DFT results

Crystal; Space group; Case; Functional; ZPL for capture of a valence-band hole (initial charge state +1) [eV]; Franck-Condon shift dFC for capture of a hole by a center of charge +1 [eV]; Mean energy of the phonons coupled to hole capture by a centre of charge +1 [meV]; Lower bound to the Huang-Rhys S factor for hole capture at a centre in charge state +1; Classical hole capture barrier from the configuration coordinate diagram (initial charge +1) [eV]; Vertical emission energy for radiative hole capture by the +1 state [eV]
Al2BaTe4; P4/nbm, No. 125; interstitial Te; r²SCAN+rVV10 with HSE06 band edges; 1.22; 0.48; 17; 28.1; 0.28; 0.74